Simulation summary

At the r²SCAN level, YGeSe (I4/mmm) shows an unscreened free-carrier plasma energy ħω_p of 5.23 eV, a smallest eigenvalue of the unscreened plasma frequency tensor of 0.88 eV, a lowest plasmon energy ħω_pl of 17.15 eV, a plasmonic FOM (−Re ε/Im ε) at 633 nm of 0.16 and an α_s (opaque sample) of 48 %.

At the r²SCAN level, Cu5ZnGa2 (I4/mmm) shows an unscreened free-carrier plasma energy ħω_p of 8.11 eV, a smallest eigenvalue of the unscreened plasma frequency tensor of 7.53 eV, a lowest plasmon energy ħω_pl of 14.09 eV, a plasmonic FOM (−Re ε/Im ε) at 633 nm of 0.52, an α_s (opaque sample) of 25 % and a VLT (10 nm film) of 23 %.

At the r²SCAN level, Ti8In4BN3 (P-3m1) shows an unscreened free-carrier plasma energy ħω_p of 2.77 eV, a smallest eigenvalue of the unscreened plasma frequency tensor of 2.18 eV, a lowest plasmon energy ħω_pl of 14.29 eV, an α_s (opaque sample) of 46 %, a VLT (10 nm film) of 22 % and a spectral width of the hyperbolic regime of 0.00 eV.

According to r²SCAN, Ti₄AuS₈ (F-43m) has an unscreened free-carrier plasma energy ħω_p of 1.82 eV, a lowest plasmon energy ħω_pl of 19.82 eV, an α_s (opaque sample) of 63 %, a VLT (10 nm film) of 42 % and an interband ε_2 averaged over 800–2500 nm of 10.

According to r²SCAN, Ca3GaN (Pm-3m) has an unscreened free-carrier plasma energy ħω_p of 3.65 eV, a lowest plasmon energy ħω_pl of 7.02 eV, an α_s (opaque sample) of 61 %, a VLT (10 nm film) of 64 % and an interband ε_2 averaged over 800–2500 nm of 8.7.

At the r²SCAN level, Ga₄Ni₂La₃ (C2/m) shows an unscreened free-carrier plasma energy ħω_p of 2.60 eV, a smallest eigenvalue of the unscreened plasma frequency tensor of 2.02 eV, a lowest plasmon energy ħω_pl of 12.81 eV, a plasmonic FOM (−Re ε/Im ε) at 633 nm of 0.10, an α_s (opaque sample) of 42 % and a VLT (10 nm film) of 26 %.

According to r²SCAN, Pt₂Pd₈Ge (C2/m) has an unscreened free-carrier plasma energy ħω_p of 3.71 eV, a smallest eigenvalue of the unscreened plasma frequency tensor of 3.27 eV, a lowest plasmon energy ħω_pl of 22.90 eV, a plasmonic FOM (−Re ε/Im ε) at 633 nm of 0.78, an α_s (opaque sample) of 27 % and a VLT (10 nm film) of 22 %.

At the r²SCAN level, NiHfC (P-62m) shows an unscreened free-carrier plasma energy ħω_p of 1.69 eV, a smallest eigenvalue of the unscreened plasma frequency tensor of 1.34 eV, a lowest plasmon energy ħω_pl of 19.23 eV, an α_s (opaque sample) of 52 %, a VLT (10 nm film) of 28 % and a spectral width of the hyperbolic regime of 0.00 eV.